Computed values

PBEsol+DMFT gives WTiO4 in I41md a Sommerfeld coefficient of 8.322 mJ/(mol K²).
PBEsol+DMFT predicts that PtRh2Sc in P4/mmm has a Sommerfeld coefficient of 8.272 mJ/(mol K²).
PBEsol+DMFT gives GaRhSc in Pnma a Sommerfeld coefficient of 5.217 mJ/(mol K²).
PBEsol+DMFT gives IrAgCuBr6 in R3 (ε_biax = -2.4% in the (0001) plane) a Sommerfeld coefficient of 26.649 mJ/(mol K²).